DFT results

dolomite-type BaTi(BO3)2, Be at the B position (BeB), at the allowed chemical potentials that minimize its formation energy by r2SCAN with HSE06 band edges (remark: further charges may be stable; The perfect crystal gains by a distortion that a defect or a carrier set off in another calculation, so it is probably unstable at 0 K, and these numbers are for the undistorted form) → defect formation energy of the +1 charge state for E_F at the valence band edge 1.49 eV, defect formation energy of the 0 charge state for E_F at the valence band edge 2.18 eV, defect formation energy of the -1 charge state for E_F at the valence band edge 3.21 eV
orthorhombic ordered Ba0.25Sr0.75O (No. 65), vanadium at the Sr position, 2b position, fractional coordinates 0.5, 0, 0, optimal growth conditions for forming the defect by r2SCAN with HSE06 band edges → defect formation energy of the +3 charge state for E_F at the valence band edge -6.14 eV, defect formation energy of the +2 charge state for E_F at the valence band edge -4.23 eV, defect formation energy of the +1 charge state for E_F at the valence band edge -1.39 eV, defect formation energy of the 0 charge state for E_F at the valence band edge 1.87 eV
monoclinic RbBS3 (No. 14), missing B atom (VB), at the allowed chemical potentials that minimize its formation energy by r2SCAN with HSE06 band edges (remark: further charges may be stable) → defect formation energy of the +1 charge state for E_F at the valence band edge 0.95 eV, defect formation energy of the 0 charge state for E_F at the valence band edge 1.62 eV, defect formation energy of the -1 charge state for E_F at the valence band edge 2.65 eV, defect formation energy of the -2 charge state for E_F at the valence band edge 5.10 eV, defect formation energy of the -3 charge state for E_F at the valence band edge 7.73 eV
α-GaPO4, N at the O position (NO), Wyckoff 6c, x = 0.13, y = 0.73, z = 0.8, in the chemical potential limit that most favors the defect by r2SCAN with HSE06 band edges → defect formation energy of the 0 charge state for E_F at the valence band edge 2.58 eV, defect formation energy of the -1 charge state for E_F at the valence band edge 5.89 eV